Computed values

At the r²SCAN level, Ti2PtN (Cmcm) shows a density of states at the Fermi level of 0.46 per eV per atom. According to rev-vdW-DF2, YSc$_3$Al$_4$Ge$_4$ (Cm, No. 8) (remark: doubtful: it includes the strain energy of another functional's geometry) has a ΔE$_f$ of -0.62 eV/atom. According to r²SCAN+SOC, n-type carriers in La$_4$TiO$_4$Se$_4$ (C2/m, No. 12) (remark: The undoped crystal's own electrons and holes change the coefficient by 10 μV/K or more up to 10¹⁸ per cm³ at 600 K and up to 10¹⁹ at 900 K, and the second set's often at heavier doping and lower temperature too. Those values hang on the gap, and on giving electrons and holes the same relaxation time. r2SCAN usually makes a gap too narrow. HSE06 gives these bands a gap of 1.42 eV) has a Seebeck coefficient (1e+20 cm⁻³ doping, 900 K) of -262 μV K⁻¹ and a Seebeck coefficient (1e+21 cm⁻³ doping, 900 K) of -44 μV K⁻¹. According to r²SCAN+rVV10, Ba$_2$YInSe$_5$ (Cmc2$_1$, No. 36) (T = 300 K) has a median speed of the phonons responsible for heat conduction along the easiest heat-flow direction of 1.3 km s⁻¹ and a median phonon scattering time for heat-carrying modes in the direction of best heat conduction of 10 ps. At the r²SCAN level, Li$_2$NiO$_3$ (C2/m, No. 12) shows a K$_0$ of 134 GPa. At the optB86b-vdW level, GeSi$_7$ (P$\bar{4}$3m, No. 215) shows a calculated E$_{gap}$ of 0.42 eV. According to r²SCAN+rVV10, Rb$_2$SrCl$_6$ (C2/m, No. 12) has an E(VB) − E(VB−1) of 0.00 eV. According to PET-OMAD-S (machine-learned potential), Ga$_3$AlBN$_5$ (R3m, No. 160) has a K$_0$ of 204 GPa. At the r²SCAN+rVV10 level, TlMnZrTe$_3$ (Cmcm, No. 63) shows a Tl 6s PDOS at E$_F$ (states/eV/Tl atom) of 0.008, a Tl 6p PDOS at E$_F$ (states/eV/Tl atom) of 0.10, a Mn 3d PDOS at E$_F$ (states/eV/Mn atom) of 0.38, a Zr 4d PDOS at E$_F$ (states/eV/Zr atom) of 1.25, a Te 5s PDOS at E$_F$ (states/eV/Te atom) of 0.005 and a Te 5p PDOS at E$_F$ (states/eV/Te atom) of 0.068. According to r²SCAN+rVV10, Fddd RuAl2(001) on P63/mmc MoTe2(0001) has a work of separation of 0.873 J/m², a shortest interatomic distance across the interface of 2.71 Å and an interfacial dipole energy of 0.200 eV. According to r²SCAN, NbMnB$_2$ (Pnma, No. 62) has an unsigned quadrupole coupling constant (QCC) of Mn of 21.8 MHz and a highest NQR transition frequency for Mn of 5.90 MHz. At the r²SCAN+rVV10 level, C$_{10}$H$_8$Cl$_3$N$_3$OS (P$\bar{1}$, No. 2) shows a hole effective mass along [100] of 2.7 mₑ and a hole effective mass along a direction 13° from [01$\bar{1}$] of 26 mₑ.